Simulation summary

orthorhombic MoNiGa in Imma, orthorhombic by optB86b-vdW => electronic density of states near the Fermi level (within about 0.2 eV) 0.564 states/eV per atom
tetragonal WRu₃FeSi₅ in P4mm, tetragonal by OFR2 => electronic density of states near the Fermi level (within about 0.2 eV) 0.434 states/eV per atom